First-principles data

r²SCAN gives O₃PbRb₂ [Cmc2₁] a P_sp of 11.8 μC/cm2, a barrier height for polarisation switching, upper bound of 4.1 meV atom⁻¹, an upper bound on the polar well depth of 4.1 meV atom⁻¹, an upper bound on the ideal switching field of 4.2 MV/cm and an E_nonpolar − E_polar of 4.1 meV atom⁻¹. r²SCAN+rVV10 predicts that ordered CdSe₀.₅S₀.₅ [P3m1] has a P_sp of 50.8 μC/cm2, a barrier height for polarisation switching, upper bound of 86.1 meV atom⁻¹, an upper bound on the polar well depth of 86.1 meV atom⁻¹, an upper bound on the ideal switching field of 24.8 MV/cm and an E_nonpolar − E_polar of 86.1 meV atom⁻¹. r²SCAN predicts that gallium orthoniobate (GaNbO₄) [C2/m] has a P_sp of 0.0 μC/cm2. r²SCAN predicts that CaMg₂O₇Ti₂ [Cmc2₁] has a P_sp of 27.2 μC/cm2, a barrier height for polarisation switching, upper bound of 63.0 meV atom⁻¹, an upper bound on the polar well depth of 63.0 meV atom⁻¹, an upper bound on the ideal switching field of 56.3 MV/cm and an E_nonpolar − E_polar of 63.0 meV atom⁻¹. r²SCAN predicts that Ba₂O₅Sc₂ [Ima2] has a P_sp of 3.7 μC/cm2, a barrier height for polarisation switching, upper bound of 12.4 meV atom⁻¹, an upper bound on the polar well depth of 12.4 meV atom⁻¹, an upper bound on the ideal switching field of 50.1 MV/cm and an E_nonpolar − E_polar of 12.4 meV atom⁻¹.